First-principles data

formula	space group	theory	calculated excess of the least direct gap over the band gap by DD-RSH-CAM [eV]
RbHgGeF6	P-1	DD-RSH-CAM with spin-orbit coupling	0.04
rhombohedral Au3CsK2Sb2	#166	DD-RSH-CAM with spin-orbit coupling	0.12